Simulation summary

Crystal, Space group, Method, Remark, Result
double perovskite Sr2InTaO6, -, HSE06 hybrid DFT, -, high-frequency dielectric constant 3.93; refractive index (RI) 1.98; birefringence Δn 0.008; sub-gap reflectivity R 0.108; α_e 15.8 Å³ per formula unit
Ni3Ga7, Im-3m, r2SCAN+SOC, "The undoped crystal's own electrons and holes change the coefficient by 10 μV/K or more up to 10²¹ per cm³ at 300 K, up to 10²¹ at 600 K and up to 10²¹ at 900 K, and the second set's often at heavier doping and lower temperature too. Those values, of which some even have their sign reversed, hang on the overlap, and on giving electrons and holes the same relaxation time. HSE06 gives these bands no gap", intrinsic carrier concentration at 300 K 3e+21 cm⁻³; intrinsic carrier concentration at 600 K 3e+21 cm⁻³; intrinsic carrier concentration at 900 K 3.1e+21 cm⁻³
LaScSi, I4/mmm, r2SCAN meta-GGA, -, slope of ln(magnetic moment) vs. ln(volume) 0.21; modulus of hydrostatic compression 64.9 GPa
BaPdAuGa, R3m, TPSS, -, density of states within about 0.2 eV of the Fermi energy 0.537 states/eV per atom; Fermi velocity averaged over the Fermi surface 5.915 10⁵ m/s